According to r²SCAN, the potassium mercury palladium fluoride KHgPdF6 in C2, No. 5 has a ⟨μ_spin(Pd)⟩ including induced moments of 1 μ_B. According to r²SCAN, TlMnVS3 in Cmcm has a ⟨μ_spin(Mn)⟩ including induced moments of 4.39 μ_B and a ⟨μ_spin(V)⟩ including induced moments of 1.93 μ_B. According to r2SCAN+U+rVV10, CrH2F2 in C2/m, No. 12 has a ⟨μ_spin(Cr)⟩ including induced moments of 4 μ_B. According to r²SCAN, inverse spinel Ni2FeS4 in Imma, No. 74 has a ⟨μ_spin(Fe)⟩ including induced moments of 1.35 μ_B. At the r2SCAN+U level, VOF2 in Cc shows a ⟨μ_spin(V)⟩ including induced moments of 1 μ_B. According to r2SCAN+U, CaCo(AsO4)F in C2/c, No. 15 has a ⟨μ_spin(Co)⟩ including induced moments of 3 μ_B. At the r2SCAN+U level, CuTaO3F in P-1, No. 2 shows a ⟨μ_spin(Cu)⟩ including induced moments of 1 μ_B. According to r2SCAN+U, beta-nickel pyroarsenate has a ⟨μ_spin(Ni)⟩ including induced moments of 2 μ_B.